Formula; Symmetry; System; Theory; Computed band gap [eV]
Ge2SiC; P-4m2; -1.5% biaxial strain in the (001) plane; DFT (r2SCAN); 0.00